Calculated properties

Task: estimate the r2SCAN meta-GGA result for the V_{Pr}× defect in hexagonal PrNi4B (P6/mmm) (site 1b at 0 0 0.5, Pr-rich).
Answer: formation energy before geometry optimization 3.14 eV and change in total magnetic moment excluding 4f moments 0.0 Bohr magnetons

Task: estimate the r2SCAN meta-GGA result for tetragonal EuIr2GeSi (I4mm).
Answer: Eu spin moment magnitude (with SOC) 6.68 Bohr magnetons and net spin magnetisation including spin-orbit coupling 6.87 μB per formula unit